First-principles data

Q: What does r²SCAN give for monoclinic NaSr2GaP3 in C2/m?
A: The unit cell volume is 1345 Å³ and the number of atoms in the cell is 56.

Task: estimate the EAM (force field) result for Pd3Pt3CoAl2 in Cm (remark: doubtful: it relaxed to a cell whose proportions differ from the given one's by over 8%).
Answer: unit cell volume 261.2 Å³ and number of formula units Z 2

Task: estimate the SevenNet-0 (machine-learned potential) result for Ba3V2O7 in I4/mmm.
Answer: unit cell volume (24 atoms) 352.7 Å³

Task: estimate the optB88-vdW result for trigonal FeBr2 in P-3m1.
Answer: unit cell volume (3 atoms) 73.86 Å³ and volume per atom 24.62 Å³

Q: What does r2SCAN+rVV10 give for rhombohedral RbTl2BiBr6 in R3?
A: The unit cell volume (hexagonal axes, Z = 3) is 1157 Å³.

Q: What does LDA give for orthorhombic CdO in Cmc21?
A: The unit cell volume is 125.0 Å³ and the number of atoms in the cell is 8.

Task: estimate the r²SCAN result for CaPd6CdC in F-43m.
Answer: unit cell volume 549.7 Å³ and number of atoms in the cell 36

Q: What does PBEsol give for orthorhombic Mn4ZnGa3Ge4 in Amm2?
A: The unit cell volume (24 atoms) is 344.8 Å³.

Q: What does MACE-MPA-0 (machine-learned potential) give for monoclinic Sr2Zr3O8 in C2/m?
A: The unit cell volume is 414.3 Å³ and the number of atoms in the cell is 26.

Q: What does PBEsol give for trigonal ordered CdS0.375Se0.125Te0.5 in P3m1?
A: The unit cell volume is 474.8 Å³ and the number of atoms in the cell is 16.

Q: What does HSE06 give for HgAlGaSe2Te2 in C2?
A: The unit cell volume is 413.9 Å³ and the number of atoms in the cell is 14.

Q: What does r2SCAN+rVV10 give for cubic Ba2PdTiO6 in Fm-3m?
A: The unit cell volume is 507.6 Å³ and the number of atoms in the cell is 40.

Q: What does r²SCAN give for monoclinic InHf3N5 in C2/m?
A: The unit cell volume (36 atoms) is 471.6 Å³.

Q: What does r²SCAN give for tetragonal Zr8Zn in I4/mmm?
A: The unit cell volume (18 atoms) is 399.4 Å³.

Task: estimate the SOGGA result for tetragonal WZnAl2 in I-4m2.
Answer: unit cell volume 114.7 Å³ and number of atoms in the cell 8

Q: What does r2SCAN+rVV10 give for trigonal Sr2As3O9I in P-3?
A: The unit cell volume (Z = 2) is 472.5 Å³.

Task: estimate the PBEsol result for CsCl-type CoSi in Pm-3m.
Answer: unit cell volume 20.88 Å³ and number of atoms in the cell 2

Task: estimate the r²SCAN result for orthorhombic NaPd2InO6 in Cmcm.
Answer: unit cell volume (40 atoms) 568.8 Å³ and volume per atom 14.22 Å³

Q: What does HSE06 give for HfTiV4 in F-43m?
A: The unit cell volume is 367.3 Å³ and the number of atoms in the cell is 24.

Task: estimate the PBEsol result for MoPt3 in I4/mmm.
Answer: unit cell volume (Z = 2) 119.4 Å³

Task: estimate the r2SCAN+rVV10 result for rhombohedral ordered GaSe0.75S0.25 in R3m.
Answer: unit cell volume (hexagonal axes, 24 atoms) 572.2 Å³

Q: What does r2SCAN+D3(BJ)-ATM give for K2NiF4-type Ba2ZrO4?
A: The unit cell volume is 235.5 Å³ and the number of formula units Z is 2.

Q: What does r²SCAN give for FeCo8 in I4/mmm?
A: The unit cell volume is 196.4 Å³ and the number of formula units Z is 2.

Q: What does PBEsol give for monoclinic BiSb3In4O12 in Pm?
A: The unit cell volume is 267.9 Å³ and the number of formula units Z is 1.